Computed values

- Nb3O14Pr3Sr2 (space group C2): r²SCAN density 5.76 g/cm³, energy above competing phases 34 meV/atom